Ti$_{2}$FePt (No. 123), (110) surface plane, film thickness 10.1 Å by HSE06 -> WF 4.33 eV
Cu$_{4}$MnTe$_{4}$ (No. 121), (001) surface plane, film thickness 5.9 Å by r2SCAN -> WF 4.69 eV
LaRhGe (No. 109), (110) surface plane, film thickness 4.6 Å by r2SCAN+SOC -> WF 3.05 eV
SrAu$_{6}$In$_{4}$ (No. 174), (11-20) surface plane, In termination above In and Au by r2SCAN -> WF 4.19 eV
Au$_{2}$Al$_{2}$Sn (No. 194), (10-11) surface plane, AlSn termination above Au by r2SCAN -> WF 4.33 eV
Ca2FeNi3Ge4 (P-4m2), (101) surface, ending in half a plane of Ca over FeGe by r2SCAN -> WF 3.12 eV
Mg$_{2}$PtZn$_{3}$ (No. 166), (0001) surface plane, a half-occupied layer of Zn termination above Mg by r2SCAN -> WF 4.14 eV
Sc$_{3}$RhAl$_{3}$Si$_{2}$ (No. 189), (10-10) surface plane, film thickness 17.1 Å by vdW-DF-cx -> WF 3.11 eV
Ba$_{5}$Mg$_{2}$ (No. 72), (010) surface plane, Ba termination above Mg by r2SCAN -> WF 2.37 eV
Mg$_{3}$Pd$_{4}$Ga (No. 139), (001) surface plane, a half-occupied layer of MgGa termination above 2 Pd by r2SCAN -> WF 3.61 eV
RuRhZnSn (No. 216), (100) surface plane, a half-occupied layer of ZnSn termination above RuRh by r2SCAN -> WF 4.42 eV
Co$_{5}$Sn$_{7}$ (No. 107), (100) surface plane, 2 Sn termination above Co by r2SCAN -> WF 4.39 eV
Ca$_{5}$CuPb$_{3}$ (No. 193), (0001) surface plane by PBEsol -> WF 2.97 eV
MgPd3Au3 (P63/m), (0001) surface, 9.3 Å film by WC -> WF 5.00 eV
Ti3Fe2Ga3 (P-62m), (0001) surface, ending in Fe2Ga3 over 3 Ti by r2SCAN -> WF 3.97 eV
CsCl-type TiRe, (211) surface plane by PBEsol -> WF 4.13 eV
CsPt$_{2}$Bi$_{2}$ (No. 139), (105) surface plane by r2SCAN+rVV10 -> WF 3.03 eV
SrRh$_{2}$SiGe (No. 129), (110) surface plane, film thickness 6.3 Å by r2SCAN+SOC -> WF 3.62 eV
Ba$_{2}$MnZn$_{2}$As$_{2}$O$_{2}$ (No. 139), (103) surface plane, a half-occupied layer of MnO termination above Ba by r2SCAN -> WF 2.00 eV
Li$_{6}$Au (No. 63), (130) surface plane by PBEsol -> WF 3.10 eV
Pt$_{3}$Ge$_{2}$ (No. 62), (100) surface plane, 2 Pt termination above Ge by r2SCAN -> WF 4.96 eV
CaAcIn (No. 194), (10-13) surface plane by PBEsol -> WF 3.02 eV
AgCdSb (No. 216), (210) surface plane by r2SCAN+rVV10 -> WF 4.51 eV
VCr$_{3}$Si$_{8}$ (No. 123), (111) surface plane by r2SCAN -> WF 4.97 eV